Calculated properties

[r2SCAN+rVV10] CdH2SCl2 [Cmc21]: energy above hull = 38 meV/atom, cohesive energy = 2.71 eV/atom, density = 3.18 g/cm³
[r2SCAN+rVV10] C22H26Br2N2O2 [P-1, No. 2]: energy above hull = 205 meV/atom, cohesive energy = 4.73 eV/atom, density = 1.69 g/cm³
[r²SCAN] Gd3BiO4Cl4 [Amm2]: energy above hull = 0.0 meV/atom, cohesive energy = 5.47 eV/atom, density = 6.85 g/cm³, formation energy with spin-orbit coupling = -2.855 eV/atom
[r2SCAN+rVV10] SnSrSe2 [Pmn2_1, No. 31]: energy above hull = 42 meV/atom, cohesive energy = 4.09 eV/atom, density = 5.19 g/cm³, formation energy with spin-orbit coupling = -1.385 eV/atom
[r²SCAN] ScRbAs2O7 [P2_1/c, No. 14]: energy above hull = 0.0 meV/atom, cohesive energy = 4.91 eV/atom, density = 3.69 g/cm³
[r2SCAN+U] WUCsO6 [Imma, No. 74]: energy above hull = 0.0 meV/atom, density = 6.86 g/cm³
[r²SCAN] ZrO2 [Pnma, No. 62]: energy above hull = 29 meV/atom, cohesive energy = 7.50 eV/atom, density = 5.98 g/cm³; vs experiment: ZrO2 (monoclinic, P21/c): cohesive energy 7.63 eV per atom (atomization enthalpy at 298 K, thermochemical cycle); ZrO2 (α, monoclinic, P21/c): density 5.68 g/cm³ (293 K)
[r2SCAN+U] PuTlK2Cl6 [P2_1/c, No. 14]: energy above hull = 31 meV/atom, density = 3.77 g/cm³